Calculated properties

Compound; Symmetry; Functional; Bulk modulus K [GPa]
rhombohedral intermetallic Er2CuAl3; R-3m; r²SCAN; 91
tetragonal calcium magnesium cadmium telluride CaMgCd2Te4; I-4; r²SCAN; 36